Simulation summary

We ran r2SCAN meta-GGA on SrAg2RhF8 (space group P2/m) and found that its cell volume (12 atoms) is 170.5 Å³ and its volume per atom is 14.21 Å³.
When AlGaP2Te4Se4 (space group #1) is calculated with DFT (PBEsol), the volume of the unit cell is 338.9 Å³ and the number of formula units Z is 1.
When HgCdAsBr2 (space group P21/c) is calculated with r2SCAN+rVV10, the volume of the conventional unit cell is 553.6 Å³ and the number of atoms in the cell is 20.
We ran N12 on AgInAl2O4 (space group #187) and found that its unit cell volume is 89.35 Å³ and its number of formula units Z is 1.